Computed values

formula & symmetry & system & functional & constant-volume heat capacity at 298 K (PBEsol, harmonic approximation) [J/(mol K)] \\
\hline
B2 ScRh & - & - & PBEsol, harmonic, at constant volume & 46.6 \\
tetragonal YAu2Al2 & No. 139 & element: Au & PBEsol, harmonic, at constant volume & 117.0 \\
CaPrCo2O6 & R32 & - & PBEsol, harmonic, at constant volume & 204 \\
rhombohedral Tl3InCl6 & No. 148 & - & PBEsol, harmonic, at constant volume & 242 \\